Calculated properties

We ran DFT (r2SCAN) on Ca₂Co₂Rh₂IrB₄ in Fmmm and found that its bare plasma frequency ωpl is 3.22 eV, its rms Fermi velocity ⟨v_F²⟩^(1/2) is 3.54 ×10⁵ m/s, its product of resistivity and mean free path is 19.1 ×10⁻¹⁶ Ω m², its minimum plasma frequency is 2.84 eV, its largest intraband plasma frequency is 3.49 eV and its ρ0λ along the best axis is 18.0 ×10⁻¹⁶ Ω m².

When NiRhPtSn in F4̄3m is calculated with DFT (r2SCAN), the bare plasma frequency ωpl is 4.11 eV, the rms Fermi velocity ⟨v_F²⟩^(1/2) is 3.41 ×10⁵ m/s, the product of resistivity and mean free path is 13.2 ×10⁻¹⁶ Ω m² and the spin polarization of the current is 41 %.

When AgAuBi in P4/nmm is calculated with DFT (r2SCAN), the bare plasma frequency ωpl is 6.68 eV, the rms Fermi velocity ⟨v_F²⟩^(1/2) is 9.79 ×10⁵ m/s, the product of resistivity and mean free path is 11.2 ×10⁻¹⁶ Ω m², the minimum plasma frequency is 6.09 eV, the largest intraband plasma frequency is 6.96 eV and the ρ0λ along the best axis is 10.4 ×10⁻¹⁶ Ω m².

When Zr6NbZn in Fmmm is calculated with DFT (r2SCAN), the bare plasma frequency ωpl is 3.62 eV, the rms Fermi velocity ⟨v_F²⟩^(1/2) is 3.14 ×10⁵ m/s, the product of resistivity and mean free path is 12.6 ×10⁻¹⁶ Ω m², the minimum plasma frequency is 2.95 eV, the largest intraband plasma frequency is 4.29 eV and the ρ0λ along the best axis is 9.24 ×10⁻¹⁶ Ω m².

When SrLa₂Zn in P4mm is calculated with DFT (r2SCAN), the bare plasma frequency ωpl is 1.81 eV, the rms Fermi velocity ⟨v_F²⟩^(1/2) is 2.20 ×10⁵ m/s, the product of resistivity and mean free path is 35.6 ×10⁻¹⁶ Ω m², the minimum plasma frequency is 1.80 eV, the largest intraband plasma frequency is 1.84 eV and the ρ0λ along the best axis is 33.1 ×10⁻¹⁶ Ω m².

We ran DFT (r2SCAN) on Mg₂CrRh₉ in P4/mmm and found that its bare plasma frequency ωpl is 4.14 eV, its rms Fermi velocity ⟨v_F²⟩^(1/2) is 3.19 ×10⁵ m/s, its product of resistivity and mean free path is 10.4 ×10⁻¹⁶ Ω m², its minimum plasma frequency is 3.54 eV, its largest intraband plasma frequency is 4.41 eV and its ρ0λ along the best axis is 9.22 ×10⁻¹⁶ Ω m².

We ran DFT (r2SCAN) on EuPd2In7 in I4/mmm and found that its bare plasma frequency ωpl is 4.23 eV, its rms Fermi velocity ⟨v_F²⟩^(1/2) is 7.00 ×10⁵ m/s, its product of resistivity and mean free path is 20.4 ×10⁻¹⁶ Ω m², its minimum plasma frequency is 3.58 eV, its largest intraband plasma frequency is 4.52 eV and its ρ0λ along the best axis is 18.4 ×10⁻¹⁶ Ω m².

We ran r²SCAN+U on K₃Mn₂O₈ in R3̄m and found that its bare plasma frequency ωpl is 0.44 eV, its rms Fermi velocity ⟨v_F²⟩^(1/2) is 0.66 ×10⁵ m/s, its product of resistivity and mean free path is 174 ×10⁻¹⁶ Ω m², its minimum plasma frequency is 0.40 eV, its largest intraband plasma frequency is 0.52 eV and its ρ0λ along the best axis is 137 ×10⁻¹⁶ Ω m².

We ran DFT (r2SCAN) on BaAu₃Sn in I4mm and found that its bare plasma frequency ωpl is 3.72 eV, its rms Fermi velocity ⟨v_F²⟩^(1/2) is 5.49 ×10⁵ m/s, its product of resistivity and mean free path is 21.6 ×10⁻¹⁶ Ω m², its minimum plasma frequency is 3.40 eV, its largest intraband plasma frequency is 3.87 eV and its ρ0λ along the best axis is 20.2 ×10⁻¹⁶ Ω m².

When ScCu₈In₃ in R3m is calculated with DFT (r2SCAN), the bare plasma frequency ωpl is 3.90 eV, the rms Fermi velocity ⟨v_F²⟩^(1/2) is 6.89 ×10⁵ m/s, the product of resistivity and mean free path is 23.2 ×10⁻¹⁶ Ω m², the minimum plasma frequency is 3.63 eV, the largest intraband plasma frequency is 4.03 eV and the ρ0λ along the best axis is 22.1 ×10⁻¹⁶ Ω m².

We ran DFT (r2SCAN) on Sr2CoCuN in P4/mmm and found that its bare plasma frequency ωpl is 3.20 eV, its rms Fermi velocity ⟨v_F²⟩^(1/2) is 4.22 ×10⁵ m/s, its product of resistivity and mean free path is 21.2 ×10⁻¹⁶ Ω m², its minimum plasma frequency is 3.10 eV, its largest intraband plasma frequency is 3.24 eV and its ρ0λ along the best axis is 19.5 ×10⁻¹⁶ Ω m².

When Ti₆MnIr₅ in Cmmm is calculated with DFT (r2SCAN), the bare plasma frequency ωpl is 4.51 eV, the rms Fermi velocity ⟨v_F²⟩^(1/2) is 3.95 ×10⁵ m/s, the product of resistivity and mean free path is 10.5 ×10⁻¹⁶ Ω m², the minimum plasma frequency is 3.49 eV, the largest intraband plasma frequency is 5.99 eV and the ρ0λ along the best axis is 6.03 ×10⁻¹⁶ Ω m².

When La5Ni2Al in I4/mcm is calculated with DFT (r2SCAN), the bare plasma frequency ωpl is 2.05 eV, the rms Fermi velocity ⟨v_F²⟩^(1/2) is 2.35 ×10⁵ m/s, the product of resistivity and mean free path is 29.7 ×10⁻¹⁶ Ω m², the minimum plasma frequency is 2.04 eV, the largest intraband plasma frequency is 2.09 eV and the ρ0λ along the best axis is 27.6 ×10⁻¹⁶ Ω m².

When Rh₂PtCu in R3m is calculated with DFT (r2SCAN), the bare plasma frequency ωpl is 6.66 eV, the rms Fermi velocity ⟨v_F²⟩^(1/2) is 4.36 ×10⁵ m/s, the product of resistivity and mean free path is 5.39 ×10⁻¹⁶ Ω m², the minimum plasma frequency is 5.11 eV, the largest intraband plasma frequency is 7.31 eV and the ρ0λ along the best axis is 4.68 ×10⁻¹⁶ Ω m².

When Mn₃Pt in P4̄m2 is calculated with DFT (r2SCAN), the bare plasma frequency ωpl is 3.81 eV, the rms Fermi velocity ⟨v_F²⟩^(1/2) is 3.69 ×10⁵ m/s, the product of resistivity and mean free path is 13.9 ×10⁻¹⁶ Ω m², the minimum plasma frequency is 3.44 eV, the largest intraband plasma frequency is 3.98 eV and the ρ0λ along the best axis is 13.2 ×10⁻¹⁶ Ω m².

We ran DFT (r2SCAN) on La2ScAu3Al4 in P-4m2 and found that its bare plasma frequency ωpl is 3.52 eV, its rms Fermi velocity ⟨v_F²⟩^(1/2) is 3.85 ×10⁵ m/s, its product of resistivity and mean free path is 17.1 ×10⁻¹⁶ Ω m², its minimum plasma frequency is 2.24 eV, its largest intraband plasma frequency is 4.01 eV and its ρ0λ along the best axis is 13.8 ×10⁻¹⁶ Ω m².